DFT results

Crystal, Space group, Case, Functional, Remark, Result, lab value
Nb2CoIr, P4/mmm, -, hybrid DFT (HSE06), -, volume 15 Å³/atom, -
Ti4Al2CO, P-3m1, spin-orbit: if heavy, anisotropic Eliashberg theory in r2SCAN, -, "superconducting temperature by anisotropic Eliashberg theory in r2SCAN, with any correction for spin-orbit coupling 0.9 K", -
(0001) Mg2B surface, R3m, "Mg-terminated, with Mg and 2 B beneath", DFT (r2SCAN), -, surface energy 0.7 J/m2, -
Ge3SeS2, P21/m, "N_Se center, under the most favorable growth conditions for the defect", r2SCAN+rVV10 with HSE06 band edges, -, formation energy with Fermi level at valence band top (charge 0) 1.60 eV; formation energy with Fermi level at valence band top (charge -1) 1.62 eV, -
Ta4Cr3Fe, Pmmm, -, DFT (r2SCAN), -, states at the Fermi level 0.61 per eV per atom, -
NiRh9Pt2, P4/mmm, -, DFT (r2SCAN), -, "sizes of spin moments (with spin-orbit coupling, Ni) 1.03 μB; net spin moment (with spin-orbit coupling) 2.86 μB per formula unit", -
Ag6InBr12, R-3, -, r2SCAN+rVV10, "metallic, and in good metals electrons carry most of the heat", bulk over shear modulus 3.33; longitudinal sound speed 2.74 km/s; transverse sound speed 1.27 km/s; mean sound speed 1.43 km/s; Debye temperature 141 K; minimum lattice thermal conductivity 0.32 W/(m K), -
Al(111)/WSSe monolayer (S side down), -, -, r2SCAN+rVV10, -, unrelaxed work of separation 0.387 J/m²; spacing 3.271 Å; work function of the contact 4.188 eV; change of vacuum level on adding the sheet -0.414 eV, -
ordered Si0.4375Ge0.5625, P3m1, "ε = +2.4% along [0001], all other strain components zero", DFT (PBEsol), -, lowest optical phonon at the zone centre (negative if imaginary) 36.99 cm⁻¹, -
MgRh6B5, C2/m, -, DFT (r2SCAN), -, mean Bader charge (Mg) 1.64 e; mean Bader charge (Rh) -0.32 e; mean Bader charge (B) 0.06 e, -
KAuCl4, P21/c, +1.6% uniaxial deformation along [010], HSE06@PBE, -, theoretical smallest direct gap 2.782 eV, -
Y4ScZn5, P4/mmm, -, DFT (r2SCAN), -, elastic constant (C11) 102 GPa; elastic constant (C12) 50.7 GPa; elastic constant (C13) 50.8 GPa; elastic constant (C33) 108 GPa; elastic constant (C44) 52.4 GPa; elastic constant (C66) 53.5 GPa, -
Sm2MnTiO6, P21/c, evaluated at temperature T = 600 K, r2SCAN+U, -, lattice thermal conductivity 2.2 W/(m K); isotopically pure lattice thermal conductivity 2.2 W/(m K); lattice thermal conductivity in 100 nm grains 1.8 W/(m K); lattice thermal diffusivity 0.67 mm²/s; isochoric heat capacity 3.21 MJ/(m³ K); heat capacity weighted anharmonic linewidth percent of frequency 7.1, -
Pd2AuO4, I41/a, -, DFT (r2SCAN), -, field gradient Vzz (O) -13.1 ×10²¹ V/m²; field gradient's asymmetry (O) 0.23; quadrupole coupling size (O) 8.12 MHz; highest NQR line (O) 2.41 MHz, -
La4Al, C2/m, -, DFT (r2SCAN), -, elastic constant (C44) 31.2 GPa; elastic constant (C55) 13.5 GPa; elastic constant (C66) 13.6 GPa; elastic constant (C15) 6.9 GPa; elastic constant (C25) -3.8 GPa; elastic constant (C35) -9.8 GPa, -
Mn3Pt, Pm-3n, -, SCAN, not the ground state, density of states within about 0.2 eV of the Fermi level 0.792 states/eV per atom; spin polarisation near the Fermi level -57.21 %; largest spin moment on one atom 3.826 μB, "Mn3Pt (phase not stated): ordered moment = 3 μB (for Mn, 77 K, atomically ordered)"
La2SnTe, R-3m, -, hybrid DFT (HSE06), -, formation energy -1.4 eV/atom, -
hexagonal antiperovskite Ba3SbN, -, -, hybrid DFT (HSE06), -, electronic permittivity 8.44; refractive index 2.91; birefringence 0.064; reflectance below the gap 0.238; electronic polarisability 27.7 Å³ per formula unit, -
NaLi2CrCl6, C2/c, -, r2SCAN+U, -, distance to the next valence band of its spin 0.19 eV, -
InCrTe2, R-3m, -, r2SCAN+rVV10, -, nearest neighbours (Cr–Te) 2.83 Å; nearest neighbours (In–Te) 3.17 Å, -
FrCa2Ta3O10, P4/mmm, -, r2SCAN+SOC, -, r2SCAN gap with the coupling 2.67 eV, -
CaCu2Al2, P4/nmm, -, DFT (r2SCAN), -, colour CIELAB (L*) 87; colour CIELAB (a*) 3; colour CIELAB (b*) 7; colour CIELAB (C*) 7, -
RbK2Mn2F7, I4/mmm, -, r2SCAN+U, -, formation energy -3.0 eV/atom, -
LiBaBi, P63/mmc, evaluated at temperature T = 300 K, r2SCAN+rVV10, -, frequency below which heat is carried (50%) 46 cm-1; frequency below which heat is carried (90%) 70 cm-1, -